DFT results

According to MEAM (force field), 4H-Ag (No. 194) has a cell volume V (4 atoms) of 67.59 Å³.

At the r2SCAN level, CuGaO (No. 12) shows a cell volume V of 1785 Å³ and a number of formula units Z of 52.

At the r2SCAN level, K3AuSe2 (No. 167) shows a cell volume V (hexagonal axes) of 1256 Å³ and a number of formula units Z of 6.

According to r2SCAN, AlSe (No. 71) has a cell volume V (Z = 2) of 80.55 Å³.